Computed values

In experiments on NaNbO3 (natroniobite), the density is 4.4 g/cm³ (natural mineral). NaNbO3 (sodium niobium oxide) (Pna21) was studied in r2SCAN, where its E above hull equals 0.0 meV per atom, its atomisation energy per atom equals 5.95 eV atom⁻¹ and its crystallographic density D_x equals 4.60 g/cm3.
Zn3MnS4 (Pmn21) was studied in r2SCAN, where its E above hull equals 78 meV per atom, its atomisation energy per atom equals 3.37 eV atom⁻¹ and its crystallographic density D_x equals 3.77 g/cm3.
Experimentally, LuAgSe2 (P212121) has a density of 7.64 g/cm³ (orthorhombic, AgErSe2 type, X-ray density). Within r2SCAN, LuAgSe2 (P212121) is found to have an E above hull of 6 meV per atom, an atomisation energy per atom of 4.42 eV atom⁻¹ and a crystallographic density D_x of 7.65 g/cm3.
Within r2SCAN+rVV10, Rb2LiVTe4 (Fddd) is found to have an E above hull of 47 meV per atom, an atomisation energy per atom of 3.16 eV atom⁻¹, a crystallographic density D_x of 4.26 g/cm3 and a DFT+SOC formation energy of -0.882 eV atom⁻¹.
Rb4GeSiSe6 (Cm) was studied in r2SCAN+rVV10, where its E above hull equals 1 meV per atom, its atomisation energy per atom equals 3.45 eV atom⁻¹ and its crystallographic density D_x equals 3.83 g/cm3.
Experiment gives Cl (Cmce) a cohesive energy of 1.4 eV per atom (solid) and a density of 2030 kg/m³, or 2.03 g/cm³ (orthorhombic). Cl (elemental chlorine) (Cmce) was studied in r2SCAN+rVV10, where its E above hull equals 0.0 meV per atom, its atomisation energy per atom equals 1.52 eV atom⁻¹ and its crystallographic density D_x equals 2.30 g/cm3.
Within r2SCAN+rVV10, MnAl2Te4 (Pnma) is found to have an E above hull of 21 meV per atom, an atomisation energy per atom of 3.52 eV atom⁻¹, a crystallographic density D_x of 5.05 g/cm3 and a DFT+SOC formation energy of -0.518 eV atom⁻¹.
Within r2SCAN+rVV10, GdCuSnTe3 (Cmcm) is found to have an E above hull of 47 meV per atom, an atomisation energy per atom of 3.99 eV atom⁻¹, a crystallographic density D_x of 7.02 g/cm3 and a DFT+SOC formation energy of -0.742 eV atom⁻¹.
MnV(P2O7)2 (P1) was studied in r2SCAN+U, where its E above hull equals 28 meV per atom and its crystallographic density D_x equals 2.97 g/cm3.
Gd2MoO3(SeO3)3 (P-1) was studied in r2SCAN, where its E above hull equals 0.0 meV per atom, its atomisation energy per atom equals 5.11 eV atom⁻¹ and its crystallographic density D_x equals 5.73 g/cm3.
AgAlBr4 (silver tetrabromoaluminate) (P-42c) was studied in r2SCAN+rVV10, where its E above hull equals 0.0 meV per atom, its atomisation energy per atom equals 3.12 eV atom⁻¹ and its crystallographic density D_x equals 3.96 g/cm3.
Within r2SCAN+rVV10, CsNaSbCl6 (P312) is found to have an E above hull of 96 meV per atom, an atomisation energy per atom of 2.93 eV atom⁻¹, a crystallographic density D_x of 2.62 g/cm3 and a DFT+SOC formation energy of -1.524 eV atom⁻¹.
Na2Fe3(PO4)3 (C2/c) was studied in r2SCAN+U, where its E above hull equals 0.0 meV per atom and its crystallographic density D_x equals 3.77 g/cm3.
Rb3ScBi2 (Ibam) was studied in r2SCAN+rVV10, where its E above hull equals 0.0 meV per atom, its atomisation energy per atom equals 2.61 eV atom⁻¹, its crystallographic density D_x equals 4.46 g/cm3 and its DFT+SOC formation energy equals -0.628 eV atom⁻¹.
YbIn (Pm-3m) was studied in r2SCAN (remark: One compound that might be among its lowest competing phases, Yb28In11 (structure by analogy, space group Imm2, with 39 atoms in its primitive cell), went uncalculated, so the energy above the hull may be too low), where its E above hull equals 0.0 meV per atom.
Within r2SCAN, RbSrZnF6 (Imma) is found to have an E above hull of 25 meV per atom, an atomisation energy per atom of 4.00 eV atom⁻¹ and a crystallographic density D_x of 3.97 g/cm3.
Within r2SCAN+U+rVV10, (NH4)2Cu3(PO3F)4 (P21/c) is found to have an E above hull of 0.0 meV per atom and a crystallographic density D_x of 3.12 g/cm3.
Within r2SCAN+rVV10, C26H18Br2Cl2CuN4O6S2 (P-1) is found to have an E above hull of 362 meV per atom, an atomisation energy per atom of 4.96 eV atom⁻¹ and a crystallographic density D_x of 2.05 g/cm3.
Within r2SCAN+U, Mg3Ti4(PO4)6 (P-1) is found to have an E above hull of 3 meV per atom and a crystallographic density D_x of 3.31 g/cm3.
CsK2Yb(PO4)2 (P-3m1) was studied in r2SCAN, where its E above hull equals 0.0 meV per atom, its atomisation energy per atom equals 5.16 eV atom⁻¹, its crystallographic density D_x equals 4.38 g/cm3 and its DFT+SOC formation energy equals -2.745 eV atom⁻¹.
Within r2SCAN, K2VS2F (P-3m1) is found to have an E above hull of 34 meV per atom, an atomisation energy per atom of 4.05 eV atom⁻¹ and a crystallographic density D_x of 2.92 g/cm3.
Na2B2S7 (C2/c) was studied in r2SCAN, where its E above hull equals 1 meV per atom, its atomisation energy per atom equals 3.87 eV atom⁻¹ and its crystallographic density D_x equals 2.20 g/cm3.
RaP2 (P21/c) was studied in r2SCAN+rVV10, where its E above hull equals 0.0 meV per atom, its atomisation energy per atom equals 3.85 eV atom⁻¹, its crystallographic density D_x equals 5.64 g/cm3 and its DFT+SOC formation energy equals -0.927 eV atom⁻¹.
Within r2SCAN+rVV10, LiLaCl4 (I41/a) is found to have an E above hull of 23 meV per atom, an atomisation energy per atom of 4.45 eV atom⁻¹ and a crystallographic density D_x of 3.27 g/cm3.
FrTl3Cl8 (P-3m1) was studied in r2SCAN+rVV10, where its E above hull equals 108 meV per atom, its crystallographic density D_x equals 3.59 g/cm3 and its DFT+SOC formation energy equals -1.129 eV atom⁻¹.
C7H6O2S5 (P21) was studied in r2SCAN+rVV10, where its E above hull equals 288 meV per atom, its atomisation energy per atom equals 4.52 eV atom⁻¹ and its crystallographic density D_x equals 1.87 g/cm3.
Within r2SCAN+U+rVV10, CsHgVCl6 (C2) is found to have an E above hull of 60 meV per atom, a crystallographic density D_x of 3.44 g/cm3 and a DFT+SOC formation energy of -1.417 eV atom⁻¹.
C10H18Cu2N4O10 (P-1) was studied in r2SCAN+rVV10, where its E above hull equals 117 meV per atom, its atomisation energy per atom equals 4.61 eV atom⁻¹ and its crystallographic density D_x equals 2.05 g/cm3.
Within r2SCAN+rVV10, HgCdBr3 (C2/m) is found to have an E above hull of 30 meV per atom, an atomisation energy per atom of 2.10 eV atom⁻¹, a crystallographic density D_x of 6.29 g/cm3 and a DFT+SOC formation energy of -0.788 eV atom⁻¹.
Within r2SCAN, GaAlO3 (Pna21) is found to have an E above hull of 30 meV per atom, an atomisation energy per atom of 5.66 eV atom⁻¹ and a crystallographic density D_x of 5.04 g/cm3.
Within r2SCAN+rVV10, ordered In2Se0.5S2.5 (Pmmn) is found to have an E above hull of 69 meV per atom, an atomisation energy per atom of 3.55 eV atom⁻¹ and a crystallographic density D_x of 4.77 g/cm3.
Within r2SCAN+rVV10, C12H23PSe (P-1) is found to have an E above hull of 41 meV per atom, an atomisation energy per atom of 4.28 eV atom⁻¹ and a crystallographic density D_x of 1.49 g/cm3.